With r2SCAN meta-GGA, we obtain for CaPd₃ (space group Pm3̄m, No. 221) a reflectance (450 nm) of 44 %, a reflectance (550 nm) of 52 %, a reflectance (633 nm) of 49 % and a reflectance (650 nm) of 52 %. With r2SCAN meta-GGA, we obtain for potassium hexafluorozirconate (K₂ZrF₆) (space group Cmcm, No. 63) an electron mass (along c) of 12 m_e. With r2SCAN meta-GGA, we obtain for BaCu2GeS3Se (space group P1) (-2% biaxial strain in the (100) plane) a longest distance from S to its first shell of neighbours of 2.586 Å and a strain normal to the (100) plane of 1.736 %. With r2SCAN+rVV10, we obtain for washing soda (Na₂CO₃·10H₂O) a hole mass (at 2° from c) of 20 m_e. Calculations on Nb4ZnInC2 (space group P-6m2) with r2SCAN meta-GGA yield a unscreened plasma energy of free electrons of 3.35 eV, a least unscreened plasma energy over polarisations of 2.85 eV, a lowest plasmon of 17.70 eV, a sunlight absorbed by an opaque piece of 46 %, a daylight through a 10 nm film of 26 % and a width of hyperbolic range of 0.00 eV. Calculations on AgTaWO₆ (space group R3, No. 146) (temp. 300 K) with r2SCAN meta-GGA yield a frequency below which heat is carried (50%) of 103 cm-1 and a frequency below which heat is carried (90%) of 323 cm-1. With r2SCAN meta-GGA, we obtain for SrMg₃In (space group P2₁/m, No. 11) a mean Bader basin volume (Sr) of 24.6 Å³, a mean Bader basin volume (Mg) of 20.1 Å³ and a mean Bader basin volume (In) of 58.0 Å³. With r2SCAN+DMFT at 600 K with a fixed double counting, we obtain for CrAl₃C₃ (space group R3m, No. 160) (double counting: fixed, bands: r2scan, kelvin: 600) a magnetic ions' share of the states at the poorer edge of the gap by DMFT, taken as 0 if there is no gap or a wide band sets it of 0.00 %. With HSE06 hybrid DFT, we obtain for In_Cd in ordered Cd₀.₂Zn₀.₈S (space group P3m1, No. 156) (on the 1a site, fractional coordinates 0, 0, 0) (remark: further charges may be stable) a transition level above valence band (+1/0) of 2.52 eV and a transition level below conduction band (+1/0) of 0.05 eV. Calculations on Li on Zn's site in Sr2ZnMoO6 (space group I4/m) (in the growth that favours it most) with r2SCAN with HSE06 band edges yield a formation energy with Fermi level at valence band top (charge -1) of 1.84 eV. With Boltzmann equation in PET-MAD, on a structure that the potential relaxed and DFT didn't, with Sn's mass set to 47.9, we obtain for ScSnBO₅ (space group Cc, No. 9) (temperature: 300, grain: 20, mass of: Sn, mass: 47.9) a mean lattice thermal conductivity at 300 K by the Boltzmann equation in a learned potential, with one element's mass changed of 12.80 W/(m K), a lattice thermal conductivity in its best direction at 300 K by the Boltzmann equation in a learned potential, with one element's mass changed of 14.96 W/(m K), a lattice thermal conductivity in its worst direction at 300 K by the Boltzmann equation in a learned potential, with one element's mass changed of 11.29 W/(m K), a ratio of the best direction's lattice thermal conductivity to the worst's at 300 K by the Boltzmann equation in a learned potential, with one element's mass changed of 1.33, a mean lattice thermal conductivity with one isotope of each element at 300 K by the Boltzmann equation in a learned potential, with one element's mass changed of 12.87 W/(m K) and a mean width of the phonons, as a share of their frequency, at 300 K by the Boltzmann equation in a learned potential, with one element's mass changed of 0.99 %. Calculations on hole-type charge carriers in Al₄CON₂ (space group I4̄2m, No. 121) with HSE06 with spin–orbit coupling yield a Seebeck coefficient at 600 K (doping 1e+18 per cm³) of 683 μV/K, a Seebeck coefficient at 600 K (doping 1e+19 per cm³) of 485 μV/K, a Seebeck coefficient at 600 K (doping 1e+20 per cm³) of 289 μV/K and a Seebeck coefficient at 600 K (doping 1e+21 per cm³) of 118 μV/K. With r2SCAN+rVV10, we obtain for CsLiThS3 (space group Cmcm) a hole mass (along a) of 1.4 m_e, a hole mass (along b) of 2.4 m_e and a hole mass (along c) of 2.7 m_e. Calculations on a ruthenium (101̄1)/BiGaO₃ (010) junction with r2SCAN+rVV10 (remark: this method failed a lab check: work of separation) yield a work of separation of 0.94 J/m². Calculations on neutral V_C (site 1 of 4) in SnSi₅C₆ (space group Pmm2, No. 25) (supercell size: 72 atoms) with N12 (remark: doubtful) yield a net spin moment of the cell of 0.158 μB and a largest spin moment on one atom of 0.012 μB. Calculations on LaGeSi (space group I4̄m2, No. 119) with r2SCAN meta-GGA yield a reflectance (450 nm) of 49 %, a reflectance (550 nm) of 55 %, a reflectance (633 nm) of 62 % and a reflectance (650 nm) of 62 %. Calculations on the magnesium antimonate (100)/boron phosphide (110) heterojunction with r2SCAN+rVV10 with HSE06 band edges yield a valence offset (film less substrate) of -2.74 eV and a conduction offset (film less substrate) of -1.42 eV. Calculations on non-crystalline Hf–Al–Si–O–N (18.6 at.% Hf, 14.5 at.% Al, 4.1 at.% Si, 54.7 at.% O and 8.2 at.% N) with r2SCAN+rVV10 (remark: a learned potential made the glass) yield a density of 6.75 g/cm³. With r2SCAN+U shifted to the HSE06 gap, we obtain for MgMnP₂O₇ (space group P1̄, No. 2) a refractive index at long wavelengths of 1.65, an electronic permittivity of 2.71, a refractive index at 589 nm of 1.66, a birefringence at long wavelengths of 0.026, a birefringence at 589 nm of 0.027 and a Abbe number of 72. With r2SCAN+rVV10, we obtain for Ni2CoSe6 (space group C2/m) a reflectance (450 nm) of 54 %, a reflectance (550 nm) of 51 %, a reflectance (633 nm) of 51 % and a reflectance (650 nm) of 51 %. With r2SCAN+U+rVV10, we obtain for SnVI₄ (space group C2/m, No. 12) a mean spins with what they induce (V) of 3 μB. Calculations on lutetium hafnate (Lu₂Hf₂O₇) (space group C2/m, No. 12) (temp. 300 K) with r2SCAN meta-GGA yield a cubic forces at classical thermal displacements percent of harmonic of 15, a four phonon percent of heat carrying phonons scattering of 16 and a tunnelling percent of conductivity of 8. Calculations on Co3Ga3O8 (space group R-3m) with r2SCAN meta-GGA yield an energy of formation of -1.68 eV/atom. With r2SCAN with HSE06 band edges, we obtain for Liᵢ in antifluorite beryllium carbide (optimal growth conditions for forming the defect) a formation energy with Fermi level in mid gap of 2.67 eV.